First-principles data

| crystal | symmetry | functional | remark | result |
|---|---|---|---|---|
| GaN with an a-Ga0.8Ge0.2O1.6 overlayer | - | dielectric-dependent PBE0 | a learned potential made the glass | calculated E_g of the dielectric 4.82 eV |
| Cu3Co2ScO6 | P63/mcm | r²SCAN+U | - | theoretical density 5.81 g/cm^3; energy relative to competing phases 41 meV/atom |
| PtAlO2 | No. 166 | DFT-r2SCAN | - | mean atoms-in-molecules (AIM) basin volume for Pt 16.6 Å³; mean atoms-in-molecules (AIM) basin volume for Al 3.1 Å³; mean atoms-in-molecules (AIM) basin volume for O 10.9 Å³ |
| CoRh2GeO6 | R3 | r²SCAN+U | - | θ_CW -1.4 K |